Computed values

With harmonic phonons in HSE06 (with PBEsol+U's Born charges), we obtain for ScVO3 (Pnma) a vibrational entropy at 298 K by HSE06 of 82.5 J/(mol K), a harmonic heat capacity at 298 K by HSE06 of 93.5 J/(mol K), a ratio of the lowest phonon gap's upper edge to its lower (1 if there is no gap) by HSE06 of 1, a highest phonon at Γ without the LO shift by HSE06 of 722 cm⁻¹, a most imaginary phonon (negative, or 0 if there is none) by HSE06 of 0 cm⁻¹ and a lowest optical phonon at Γ (negative if imaginary) by HSE06 of 111 cm⁻¹.